Calculated properties

DFT-PBEsol predicts that LaPtIn in P-62m has a net magnetic moment of 0.00 μB/formula unit.
r2SCAN+U gives FeAlO3 in R3c a net magnetisation of 0.00 μB per formula unit.
HSEsol predicts that CsLiMgTe2 in I-4m2 has a magnetic moment of 0.00 μB/formula unit.
AM05 gives CoNi3V8 in Pm-3m a net magnetic moment of 0.11 μB per formula unit.
r2SCAN+rVV10 predicts that YMnZr5Mo11O48 in Cm has a magnetic moment of 0.00 μB/formula unit.
DFT-r2SCAN predicts that TbLu3Fe4Si8 in Pmm2 (remark: 4f moments left out) has a total magnetic moment of 0.01 μB/formula unit.
DFT-r2SCAN gives Pt6As in P4/mmm a magnetic moment per formula unit of 0.00 μB.
PBEsol+SOC predicts that Mn3AuN in P-4m2 has a total spin moment per formula unit of 0.00 μB.
DFT (LDA) predicts that MnFeCo6 in P4/mmm has a net moment of 4.68 μB/formula unit.
DFT-r2SCAN predicts that MnCoGa2 in I4/mmm has a magnetic moment of 0.00 μB per formula unit.
DFT-r2SCAN predicts that HfZr3N4 in Cmmm has a magnetic moment per formula unit of 0.00 μB.
DFT-r2SCAN predicts that Fe2Co3Ge in P-3m1 has a magnetic moment of 10.90 μB per formula unit.
r2SCANh predicts that Al11O15N in P1 has a total spin moment of 0.00 μB/formula unit.
DFT-r2SCAN predicts that CuRuO3 in Pmmm has a magnetic moment of 0.00 μB per formula unit.
r2SCAN+D4 gives H2Si2O3 in Ccc2 a total spin moment of 0.00 μB per formula unit.
DFT-PBEsol gives Mn4Fe3Ni in I4/mmm (remark: another spin order may be lower) a net magnetisation of 13.62 μB per formula unit.
DFT-PBE predicts that Fe3Co2Ir2In in Pmmm (remark: another spin order may be lower) has a total spin moment of 12.94 μB/formula unit.
r2SCAN+D4 gives Sc6NbTe7I7 in R32 (remark: the magnetic order is undecided) a total magnetic moment of 2.00 μB/formula unit.
DFT-HSE06 gives Co5Ni3Pt2 in Amm2 (remark: doubtful: the cells may be in different spin or electronic states, so their differences needn't come from the stated change; another spin order may be lower) a net magnetic moment of 13.29 μB/formula unit.
r2SCAN+U predicts that LaTiO3 in P4/mbm has a total magnetic moment of 0.00 μB per formula unit.
DFT (LDA) predicts that Hf3VCN3 in Amm2 has a total spin moment per formula unit of 0.21 μB.
r2SCAN+rVV10 gives AgBiS2 in P3121 a total spin moment of 0.00 μB/formula unit.
r2SCAN+rVV10 gives RbFeCl4 in I41/a a magnetic moment per formula unit of 0.00 μB.
DFT-r2SCAN gives FeNbTe4 in P2/m (remark: another spin order may be lower) a total magnetization per formula unit of 2.20 μ_B.
DFT-r2SCAN predicts that CaCuNiO4 in Pnma (remark: the magnetic order is undecided) has a magnetic moment of 1.00 μB per formula unit.
DFT-r2SCAN predicts that Mg4Si in P4/mmm has a magnetic moment per formula unit of 0.00 μB.
vdW-DF-cx gives NbCrF6 in P4/mmm a total spin moment per formula unit of 4.02 μB.
r2SCAN+rVV10 predicts that KAg2PuCl6 in R-3 has a magnetic moment of 5.0 μB per formula unit.
DFT-r2SCAN predicts that Cu5Ta4O12 in C2/m (remark: the magnetic order is undecided) has a net magnetic moment of 1.00 μB per formula unit.
DFT-r2SCAN gives GeMoO4 in P213 a magnetic moment per formula unit of 0.00 μB.
DFT-PBE gives Cs2KAs in P4/mmm a total magnetization per formula unit of 0.00 μ_B.
PBEsol+SOC predicts that Fe4CoGa in P4/mmm has a net magnetic moment of 10.97 μB per formula unit.